Computed values

Within r²SCAN, CsLiSO4 (lithium cesium sulfate) [F-43m] is found to have a magnetic moment per formula unit of 0.00 μB. Within HISS, zinc-blende manganese monoxide (remark: other calculations of this phase find no net moment) is found to have a magnetic moment per formula unit of 5.0 μB. Within r²SCAN, MoIr2 [Immm] is found to have a magnetic moment per formula unit of 0.00 μB. Within PBE, Nb4MnS8 [P6_3/mmc] (remark: not the ground state) is found to have a magnetic moment per formula unit of 3.31 μB.